Simulation summary

| Formula | Symmetry | Method | Volume of the conventional unit cell (12 atoms) [Å³] |
|---|---|---|---|
| CaAuZn₂P₂ | P6₃/mmc | r2SCAN+rVV10 | 228.2 |